We ran DFT (r2SCAN) on SrCaAg [Pnma] and found that its energy of formation is -0.21 eV per atom. We ran r2SCAN-L on Pd4AuIn [C2/m] (remark: doubtful: it includes the strain energy of another functional's geometry) and found that its energy of formation is -0.33 eV per atom. When Y2CoRu3Si4 [P-4m2, No. 115] is calculated with DFT (r2SCAN), the energy of formation is -0.90 eV per atom. We ran DFT (r2SCAN) on MoFeAs [Pnma, No. 62] and found that its energy of formation is -0.01 eV per atom. When BaPb5Te6 [C2/m] is calculated with r2SCAN+rVV10, the energy of formation is -0.74 eV per atom. When CuMg14AlO16 [Pmmm, No. 47] is calculated with hybrid DFT (HSE06), the energy of formation is -2.67 eV per atom. When AlSiSe3 [P-31m, No. 162] is calculated with r2SCAN+rVV10, the energy of formation is -0.72 eV per atom. When La4PdS7 [C2/m] is calculated with DFT (r2SCAN), the energy of formation is -2.09 eV per atom. When In2S2Se [I41md, No. 109] is calculated with DFT (LDA) (remark: doubtful: it includes the strain energy of another functional's geometry), the energy of formation is -0.53 eV per atom. We ran DFT (r2SCAN) on NaSr17Cu18P18 [P-3m1, No. 164] and found that its energy of formation is -0.93 eV per atom. When SrZnGa2 [Cmcm, No. 63] is calculated with hybrid DFT (HSE06) (remark: doubtful: it includes the strain energy of another functional's geometry), the energy of formation is -0.33 eV per atom. We ran DFT (r2SCAN) on Ti2AlC [R-3m, No. 166] and found that its energy of formation is -0.78 eV per atom.